DFT results

| compound | space group | functional | result |
|---|---|---|---|
| Pt3NiBa8 | R-3m, no. 166 | GGA-PBEsol | cell volume V (hexagonal axes) 1507 Å³; number of atoms in the cell 36; volume per atom 41.86 Å³ |
| ω-Ta | - | HSE06 | unit cell volume 55.49 Å³; number of atoms in the cell 3 |
| CuCdSr4P2As2 | Pm, no. 6 | r²SCAN | cell volume (Z = 1) 283.0 Å³ |
| CdLiCl3 | Pm-3m, no. 221 | WC | volume of the conventional unit cell (5 atoms) 133.1 Å³ |
| NiSi2 | Fm-3m, no. 225 | PET-MAD-S 1.6 (machine-learned potential) | cell volume V (Z = 4) 154.8 Å³ |
| TaOI2 | C2/m, no. 12 | r2SCAN+rVV10 | unit-cell volume 429.6 Å³; number of atoms in the cell 16 |
| ZnPt2Pd | P4/mmm, no. 123 | r²SCAN | unit cell volume (Z = 1) 58.76 Å³; volume per atom 14.69 Å³ |
| Pb3SnS3Se | Cm, no. 8 | PET-OMat-S (machine-learned potential) | volume of the conventional unit cell (Z = 2) 436.6 Å³ |
| In2NiDy | Cmcm, no. 63 | GGA-PBEsol | unit cell volume (16 atoms) 324.2 Å³ |
| Nb5Se4 | I4/m | GFN1-xTB (tight binding) | unit-cell volume 324.6 Å³; number of atoms in the cell 18; volume per atom 18.03 Å³ |
| LiNbO3-type PbZnO3 | - | MACE-MPA-0 (machine-learned potential) | cell volume (hexagonal axes) 382.4 Å³; number of atoms in the cell 30 |
| ZrBaN2 | P4/nmm, no. 129 | r²SCAN | unit cell volume (8 atoms) 147.0 Å³; volume per atom 18.38 Å³ |
| In2Ru | P4/mmm, no. 123 | MACE-MPA-0 (machine-learned potential) | cell volume V (3 atoms) 64.88 Å³ |
| CuPr4S3 | I4/mmm, no. 139 | r²SCAN | volume of the unit cell 400.3 Å³; number of atoms in the cell 16 |
| defect chalcopyrite In2HgTe4 | - | GGA-PBE | unit-cell volume 521.5 Å³; number of atoms in the cell 14; volume per atom 37.25 Å³ |
| VNb2SiGe5 | C2, no. 5 | GGA-PBEsol | unit cell volume 271.9 Å³; number of formula units Z 2; volume per atom 15.10 Å³ |
| AlCuZr | Imma, no. 74 | AM05 | unit cell volume 190.3 Å³; number of formula units Z 4 |
| Ga2Ca3N4 | C2/c, no. 15 | r²SCAN | unit cell volume 491.8 Å³; number of formula units Z 4 |
| WNbV2Te8 | Pmm2, no. 25 | rVV10 | cell volume 323.0 Å³; number of formula units Z 1 |
| B2 RuTi | Pm-3m, no. 221 | MACE-MPA-0 (machine-learned potential) | unit cell volume (Z = 1) 29.13 Å³ |
| CdSiS3 | R-3, no. 148 | MACE-MPA-0 (machine-learned potential) | volume of the conventional unit cell (hexagonal axes, 30 atoms) 583.6 Å³ |
| K2O2 | Cmce | optB88-vdW | conventional cell volume (Z = 4) 300.8 Å³ |
| ZnCsAs3O6 | R3, no. 146 | r²SCAN | unit cell volume (hexagonal axes, Z = 3) 611.5 Å³ |
| Rh7Mn6BiLa2O24 | R-3, no. 148 | HSE06 | unit-cell volume (hexagonal axes, Z = 3) 1300 Å³; volume per atom 10.83 Å³ |